MgHf3Ti2Ni6 (Immm) by MACE-MPA-0 (machine-learned potential) => VRH shear modulus G 37.83 GPa, VRH-averaged elastic modulus E 103.0 GPa, highest zone-center phonon frequency of the computed cell 273.5 cm⁻¹, energy relative to the composition-weighted average of MgTi<sub>5</sub>Ni<sub>6</sub> and MgHf<sub>5</sub>Ni<sub>6</sub> in their Immm forms -0.449 meV atom⁻¹, Poisson's ratio (Voigt–Reuss–Hill average) 0.362, aggregate compressional wave velocity V<sub>P</sub> 4.355 km s⁻¹
SiAsS (P-1) by HSE06+D3 => highest Γ-point phonon frequency without LO–TO splitting (HSE06) 563 cm⁻¹, HSE06-calculated scattering efficiency S of the strongest Raman band in the 150–450 cm⁻¹ region 1790.3 10⁻⁹ per cm and steradian, fraction of the full spectrum's integrated Raman intensity due to the strongest line from 150 to 450 cm⁻¹, calculated with HSE06 22 %, HSE06 Raman efficiency summed over all non-longitudinal modes between 150 and 450 cm⁻¹ 6779.1 10⁻⁹ per cm and steradian
Pnma NiSi(001)/P-3m1 CaMg<sub>2</sub>Sb<sub>2</sub>(10-11) by r2SCAN+rVV10 with HSE06 band edges (remark: this method failed a lab check: a barrier's change between two metals on one substrate) => n-type barrier height 0.55 eV, p-type barrier height 0.62 eV
TaTi2C2Si (P-3m1), neutral B interstitial, 48-atom cell, from the pure elements by MACE-MPA-0 (machine-learned potential) => defect formation enthalpy ΔH<sub>f</sub> 0.48 eV
Zn3MoN4 (Pmn21), neutral N vacancy, site 2a at 0 0.83 0.15, N-rich by DFT (r2SCAN) => formation energy without structural relaxation 3.02 eV, Δμ<sub>tot</sub> 1 Bohr magnetons
antifluorite Mg2Ge (Fm-3m), Ru substituting for Mg, 1 in 32 by r2SCAN+D3(BJ) (remark: doubtful) => net μ<sub>spin</sub> per cell 2 Bohr magnetons, maximum site-projected spin moment 1.457 Bohr magnetons
Y<sub>10</sub>C<sub>3</sub>Bi<sub>4</sub> (I4/mmm) by r2SCAN+rVV10 => density of states at the Fermi level with spin-orbit coupling 0.61 per eV per atom
ZnSc3HfNb5N10 (C2221) by DFT (r2SCAN) => mass per unit volume 7.59 g/cm3, decomposition energy ΔE<sub>d</sub> (compound minus competing phases) 3 meV atom⁻¹, crystal binding energy relative to isolated atoms 6.63 eV/atom
PbSO (P2<sub>1</sub>3) by SevenNet-0 (machine-learned potential) => Θ<sub>D</sub> (elastic) 114.3 K
Im-3m V(100) on Fm-3m TaN(100) by r2SCAN+rVV10 => work of separation 5.57 J/m^2, shortest nearest-neighbor distance across the interface 1.92 Å, contact potential difference Φ(film) − Φ(substrate) 0.640 eV
Sr<sub>2</sub>HfSnO<sub>6</sub> (C2/m) by AM05 => theoretical lowest direct band-gap energy E<sub>dir</sub> 4.222 eV
cobalt(II,III) oxide (Fd-3m) by DFT (r2SCAN) => mass per unit volume 6.14 g/cm3, decomposition energy ΔE<sub>d</sub> (compound minus competing phases) -98 meV atom⁻¹, crystal binding energy relative to isolated atoms 5.01 eV/atom; vs lab value: density = 6.07 g/cm³ (cubic, 298 K), cohesive energy = 3162 kJ/mol, or 4.682 eV per atom (298.15 K, atomisation enthalpy at 298 K)
Hf–Ta–O glass (29.1 at.% Hf, 3.6 at.% Ta and 67.3 at.% O) by r2SCAN+rVV10 (remark: a learned potential made the glass; this method failed its lab check; its conductivities tend to be low) => 600 K thermal conductivity by the Allen-Feldman (AF) method 1.00 W m-1 K-1
Sr2Ca3Sb4 (P21/c), holes by HSE06 + spin-orbit coupling => Seebeck coefficient at 600 K and a carrier concentration of 1e+18 cm⁻³ 33 μV K⁻¹, Seebeck coefficient at 600 K and a carrier concentration of 1e+19 cm⁻³ 376 μV K⁻¹, Seebeck coefficient at 600 K and a carrier concentration of 1e+20 cm⁻³ 236 μV K⁻¹, Seebeck coefficient at 600 K and a carrier concentration of 1e+21 cm⁻³ 88 μV K⁻¹
MnPdPt<sub>2</sub>Ni<sub>2</sub> (P2/m) by PET-OMat-S (machine-learned potential) => mean atomic volume 13.7 Å3/atom
La2NiP2 (P63/mmc) by DFT (r2SCAN) => barycentre of the filled part of the P 3p band referenced to the Fermi energy -2.63 eV
MgAuAs (F-43m) by DFT (r2SCAN) => imaginary part of the interband dielectric function at 0.5 eV 16, imaginary part of the interband dielectric function at 0.75 eV 12, imaginary part of the interband dielectric function at 1 eV 11, imaginary part of the interband dielectric function at 1.25 eV 11, imaginary part of the interband dielectric function at 1.5 eV 11, imaginary part of the interband dielectric function at 2 eV 8.8
FeNi<sub>12</sub>As<sub>3</sub> (P4/mmm) by DFT (r2SCAN) => local magnetic moment on Fe 3.25 Bohr magnetons
Ta<sub>9</sub>Nb<sub>2</sub> (C2/m) by DFT (r2SCAN) => elastic stiffness C11 284 GPa, elastic stiffness C12 152 GPa, elastic stiffness C13 155 GPa, elastic stiffness C22 280 GPa, elastic stiffness C23 161 GPa, elastic stiffness C33 279 GPa
Er7Ni2Te2 (Imm2), (011) surface by DFT (r2SCAN) => adsorption energy of intact NH<sub>3</sub> (r²SCAN) -0.94 eV
SrFeCoSi<sub>2</sub> (I-4m2), +0.75% isotropic strain within the (001) plane by hybrid DFT (HSE06) => mean atomic volume 16.8 Å3/atom
AgGeSbO5 (C2/c), Ge on Sb's site, in the growth that favours it most by r2SCAN with HSE06 band edges (remark: further charges may be stable) => formation energy ΔE<sub>f</sub> with the Fermi level at the center of the bandgap 1.40 eV
Ca<sub>6</sub>Co<sub>3</sub>ScO<sub>12</sub> (C2) by r2SCAN+U => elastic stiffness C11 263 GPa, elastic stiffness C12 83.6 GPa, elastic stiffness C13 106 GPa, elastic stiffness C22 236 GPa, elastic stiffness C23 83.4 GPa, elastic stiffness C33 246 GPa
Cs<sub>2</sub>VBr<sub>4</sub> (I4/mmm) by r2SCAN+U+rVV10 => shortest V–Br distance 2.66 Å, shortest Cs–Br distance 3.59 Å